Calculated properties

With optB88-vdW, we obtain for Ta3Cr8Ga [No. 156] a density of states within about 0.4 eV of the Fermi energy of 0.864 states/eV per atom. Calculations on NaFeNbS3 [No. 11] with r²SCAN with spin–orbit coupling yield a MCA constant of 0.070 MJ/m³ and a magnetic anisotropy energy (MAE) of 0.025 meV per magnetic atom. Calculations on YbNiIr [No. 74] with r2SCAN yield an Yb 5d contribution to N(E_F) in states per eV per Yb atom of 0.28, an Yb 4f contribution to N(E_F) in states per eV per Yb atom of 3.36, a Ni 3d contribution to N(E_F) in states per eV per Ni atom of 0.79 and an Ir 5d contribution to N(E_F) in states per eV per Ir atom of 0.86. Calculations on Zn2SnSb2I2 [P-4m2] with r²SCAN+rVV10 yield a net spin moment of 0.0 Bohr magnetons per atom. With r²SCAN with HSE06 band edges, we obtain for Ru on ZnO(10-10) (remark: this method failed its lab check) a Φ_Bn of 0.24 eV and a Φ_Bp of 2.26 eV. In experiments on Ru on ZnO, the Schottky barrier for electrons is 0.92 eV ((0001) face, organic clean, air exposed; ideality factor 1.0, I-V). Calculations on the Ta(110)–ε-TaN-structured TaN(10−11) interface with r²SCAN+rVV10 (remark: this method failed its lab check) yield a reversible work per unit area to separate the interface into two free surfaces of 4.32 J m⁻², an interfacial work of adhesion (bounded above by 2γ of the metal) of 4.32 J m⁻² and a Young contact angle θ_Y of 59 °. Calculations on Gd3GaS6 [No. 36] with r2SCAN yield a heat of formation of -2.0 eV per atom. Calculations on CoFeN2 [No. 160] with r2SCAN yield a main component V_zz of the EFG tensor at Co of -2.85 ×10²¹ V/m², an EFG asymmetry (Co) of 0.02, a size of the Co NMR quadrupolar coupling C_Q of 28.9 MHz, a position of the highest-frequency peak in the cobalt NQR spectrum of 6.20 MHz, a main component V_zz of the EFG tensor at Fe of 1.60 ×10²¹ V/m² and an EFG asymmetry (Fe) of 0.91. Calculations on CaV2Ru3 [No. 123] with r2SCAN yield a heat of formation of -0.2 eV per atom. Calculations on MnRh6Pd [No. 123] with r2SCAN yield a slope of ln(magnetic moment) vs. ln(volume) of 1.05 and an incompressibility K of 234 GPa. Calculations on F on O's site next to a vacancy of Hf in monoclinic HfO2 [P21/c] with PBE0 (remark: the host may rearrange around F_O–v_Hf(+1); the host may rearrange around v_Hf(0)) yield a pairing energy (> 0 is attractive) for (F(O)–v(Hf))^{•} from F(O)^{•} + v(Hf)^{×} of 0.19 eV. With r2SCAN, we obtain for TaSi2 on Si(110), with segregated Zr an interfacial energy γ of 1.06 J m⁻².